r2SCAN+rVV10 gives Rb3MgBr5 in I4/mcm an E_above_hull of 10 meV per atom, a cohesive energy E$_c$ of 3.21 eV per atom and a density of 3.64 g/cm^3. r²SCAN gives La2Pd6P in R-3m an electric field gradient V$_{zz}$ at La of -1.97 ×10²¹ V/m², a lanthanum electric field gradient (EFG) asymmetry parameter of 0.00, a magnitude of C$_Q$(La) of 9.84 MHz, a highest zero-field quadrupole resonance frequency of the La nuclei of 2.11 MHz, an electric field gradient V$_{zz}$ at P of 0.55 ×10²¹ V/m² and a phosphorus electric field gradient (EFG) asymmetry parameter of 0.00. r2SCAN+rVV10 predicts that a-HfO$_2$-SiO$_2$-Bi$_2$O$_3$ (19.5 mol% SiO$_2$ and 8.1 mol% Bi$_2$O$_3$, balance HfO$_2$) (remark: a learned potential made the glass; this method failed its lab check; its conductivities tend to be low) has an AF thermal conductivity at 300 K of 0.663 W/(m K) and a thermal diffusivity D at T = 300 K of 0.288 mm²/s. rVV10 predicts that SnZr$_2$S$_2$Se$_4$ in C2, #5 has an enthalpy of formation of -1.03 eV per atom. r²SCAN predicts that TiCuGa in Imma, #74 has a real dielectric function ε$_1$(633 nm) of -2.2 and an imaginary permittivity ε″ at 633 nm of 17. r2SCAN+SOC gives free carriers (electrons) in AuSiAs in C2, #5 (remark: The undoped crystal's own electrons and holes change the coefficient by 10 μV/K or more up to 10¹⁸ per cm³ at 600 K and up to 10¹⁹ at 900 K, and the second set's often at heavier doping and lower temperature too. Those values hang on the gap, and on giving electrons and holes the same relaxation time. r2SCAN usually makes a gap too narrow. HSE06 gives these bands a gap of 0.78 eV) a Seebeck coefficient (1e+18 cm⁻³ doping, 600 K) of -545 μV/K, a Seebeck coefficient (1e+19 cm⁻³ doping, 600 K) of -429 μV/K, a Seebeck coefficient (1e+20 cm⁻³ doping, 600 K) of -240 μV/K and a Seebeck coefficient (1e+21 cm⁻³ doping, 600 K) of -86 μV/K. GGA-PBEsol predicts that the BaSrMgWO$_6$ (1 1 0) surface in F$\bar{4}$3m, #216 has a surface ionization energy of 5.71 eV. r²SCAN gives Pd$_3$Te in Fm$\bar{3}$m, #225 an unscreened Drude plasma energy of 5.88 eV, an energy of the lowest plasmon mode of 16.50 eV, a −ε$_1$/ε$_2$ at 633 nm of 0.00, a solar-weighted absorptance of an optically thick sample of 39 %, a luminous transmittance T$_{lum}$ for a 10 nm thin film of 25 % and a mean interband ε″ (800–2500 nm) of 24.